Simulation summary

With r²SCAN, we obtain for cubic intermetallic LaLuZn₄ (space group F4̄3m) a total magnetic moment per atom of 0.00 μB per atom.
With r²SCAN, we obtain for orthorhombic intermetallic Sc₁₂Ru₄InGa (space group Immm) a total magnetic moment per atom of 0.00 μB per atom.
Calculations on MoReSi3 (space group P4/nmm) with r²SCAN yield a total magnetic moment per atom of 0.00 μB per atom.
Calculations on tetragonal thorium ruthenium phosphide (ThRuP) (space group I4₁md) with r²SCAN yield a total magnetic moment per atom of 0.00 μB per atom.